Simulation summary

At the G0W0@r2SCAN level, GaRuO4 in I41md (start: r²SCAN) shows an exchange splitting of the conduction band minimum from G0W0 on top of r2SCAN of 0.00 eV and an energy separation between the spin-up and spin-down valence band maxima in single-shot GW starting from r2SCAN of 0.00 eV.